Calculated properties

Q: What does r2SCAN meta-GGA give for SrCaSn2 (P4/mmm)?
A: The g(EF) is 0.28 per eV per atom.

Task: estimate the r2SCAN meta-GGA result for Sc4GaSiN2 (#187).
Answer: g(EF) 0.41 per eV per atom

Q: What does r2SCAN meta-GGA give for YFe2Ga3 (#63)?
A: The g(EF) is 0.48 per eV per atom.

Task: estimate the r2SCAN meta-GGA result for anilite (Cu7S4).
Answer: g(EF) 0.39 per eV per atom

Task: estimate the r2SCAN+rVV10 result for CsCuZrTeS2 (#63).
Answer: g(EF) 0.041 per eV per atom

Task: estimate the r2SCAN meta-GGA result for La2NiHfS5 (Cmc21).
Answer: g(EF) 0.064 per eV per atom

Q: What does r2SCAN meta-GGA give for Mg4NiPd (P4/mmm)?
A: The g(EF) is 0.40 per eV per atom.

Task: estimate the r2SCAN meta-GGA result for Y4Mg5Sn6 (#36).
Answer: g(EF) 0.10 per eV per atom

Q: What does r2SCAN meta-GGA give for B2 PdCu?
A: The g(EF) is 0.55 per eV per atom.

Q: What does r2SCAN meta-GGA give for Ce3Ga4Cl (I4/mcm)?
A: The g(EF) is 0.44 per eV per atom.

Q: What does r2SCAN meta-GGA give for TbCoC2 (#38)?
A: The g(EF) is 0.33 per eV per atom.

Task: estimate the r2SCAN meta-GGA result for AgAu2 (#62).
Answer: g(EF) 0.25 per eV per atom

Task: estimate the r2SCAN meta-GGA result for LaHfAu2Ga2 (#187).
Answer: g(EF) 0.47 per eV per atom

Q: What does r2SCAN+rVV10 give for Ca2LaScSe4 (#10)?
A: The g(EF) is 0.47 per eV per atom.

Task: estimate the r2SCAN meta-GGA result for Zr6AuIn (#123).
Answer: g(EF) 0.88 per eV per atom

Task: estimate the r2SCAN meta-GGA result for SrPd7Sb2P2 (C2/m).
Answer: g(EF) 0.44 per eV per atom